Computed values

r2SCAN gives Ga₂CoMn [P4/mmm, No. 123] a net magnetic moment of 0.00 μB/formula unit.
r2SCAN gives Hg2As3P [P212121] a total magnetic moment of 0.00 μB/formula unit.
mBEEF gives SnMn₃Nb₂ [R-3m, No. 166] (remark: another spin order may be lower) a net magnetic moment of 5.74 μB per formula unit.
r2SCANh predicts that GaAl4Cr2V5O18 [P-1] has a magnetic moment per formula unit of 0.00 μB.
PBE predicts that As₂O₃ (arsenious oxide) [P4₂/mbc, No. 135] has a total magnetic moment of 0.00 μB/formula unit.
r2SCAN gives Rh₃VLa₂As₄ [P-4m2, No. 115] a magnetic moment of 0.00 μB/formula unit.
r2SCAN gives Ti₂MnO₅ [C2/c, No. 15] a total magnetization of 0.00 μB per formula unit.
r2SCAN gives Ce₂SbN₂ [I4/mmm, No. 139] a total spin moment of 0.00 μB per formula unit.